Simulation summary

Mg3N2 (Ia-3), Ir on Mg's site by the study of a defect in HSE06 (with r2SCAN's lattice and size correction) => HSE06 donor charge transition level below the conduction band minimum 1.17 eV, defect acceptor charge transition level (CTL) relative to E_V from the HSE06 hybrid functional 2.33 eV, deepest defect energy level above the VBM or below the CBM, whichever is closer (DFT-HSE06) 1.17 eV